| Crystal | Symmetry | Case | Method | Result |
|---|---|---|---|---|
| Ca4PdO6 | R-3c | - | HSE06@PBE | calculated direct band gap 3.638 eV |
| MgCd2Zn2S5 | Imm2 | -0.5% biaxial strain in the (001) plane | HSE06 hybrid DFT | calculated direct band gap 2.752 eV; strain energy per atom 0.234 meV/atom; half-trace of the in-plane stress tensor (compression negative) -0.336 GPa |
| trigonal MgYCuP2 | P3m1, no. 156 | (11-20) slab, t_film = 16.0 Å | HSE06 hybrid DFT | calculated direct band gap 1.575 eV |
| Ba3Al2MoO9 | P-3m1 | - | B3LYP+SOC | calculated direct band gap 3.671 eV |
| monoclinic Cu2CdSiS2Se2 | C2, no. 5 | +1.5% [100]/[010] shear strain | HSE06 hybrid DFT | calculated direct band gap 1.882 eV; harmonic mean of the directional hole effective masses 0.447 m_e; strain energy per atom 0.574 meV/atom; τ_shear 0.579 GPa |
| monoclinic Rb2In2As2O | C2/m, no. 12 | - | HSEsol | calculated direct band gap 1.411 eV |
| wurtzite Si0.5Ge0.5 | - | ε_biax = +2.4% in the (0001) plane, all other strains zero | r2SCAN meta-GGA | calculated direct band gap 0.389 eV |
| monoclinic MgHg2S3 | Cc, no. 9 | +3.6% [010] uniaxial strain | B3PW91 | calculated direct band gap 1.807 eV |